{"formula": "Hf2Nb4Ag", "sg": "I4/mmm", "xc": "r²SCAN", "unit-cell volume (Z = 2) [Å³]": 266.1, "volume per atom [Å³]": 19.01}
{"formula": "Ni3Bi2S2", "sg": "R-3m", "xc": "r²SCAN", "unit-cell volume (hexagonal axes, 21 atoms) [Å³]": 448.4, "volume per atom [Å³]": 21.35}
{"formula": "ScAgGe", "sg": "P6̄2m", "xc": "r²SCAN+SOC", "unit-cell volume [Å³]": 165.3, "number of formula units Z": 3, "volume per atom [Å³]": 18.36}
{"formula": "LiBeAs", "sg": "P-6m2", "xc": "PBEsol", "unit-cell volume (3 atoms) [Å³]": 41.62, "volume per atom [Å³]": 13.87}
{"formula": "ScHf₂N", "sg": "Cmmm", "xc": "SOGGA11", "unit-cell volume [Å³]": 146.6, "number of formula units Z": 2}
{"formula": "Ca₂TeBr₂", "sg": "R3m", "xc": "HSE06+D3", "unit-cell volume (hexagonal axes) [Å³]": 929.1, "number of atoms in the cell": 30, "volume per atom [Å³]": 30.97}
{"formula": "Ti₂NbVSi₄", "sg": "Pmmm", "xc": "PBEsol", "unit-cell volume (8 atoms) [Å³]": 112.9}
{"formula": "CdCl2-type cadmium dibromide", "xc": "LDA", "unit-cell volume (hexagonal axes) [Å³]": 234.4, "number of atoms in the cell": 9}
{"formula": "SnPbSi₂Ge₄", "sg": "Pm", "xc": "PET-MAD-S 1.6 (machine-learned potential)", "unit-cell volume (8 atoms) [Å³]": 205.7}
{"formula": "Na₃Sm₂Tl₄", "sg": "P3̄m1", "xc": "r²SCAN", "unit-cell volume [Å³]": 251.3, "number of formula units Z": 1}
{"formula": "Sc2MnNi", "sg": "P4/mmm", "xc": "PBEsol", "unit-cell volume [Å³]": 61.91, "number of formula units Z": 1}
{"formula": "LaZnGa", "sg": "P6₃/mmc", "xc": "r²SCAN", "unit-cell volume (6 atoms) [Å³]": 140.8}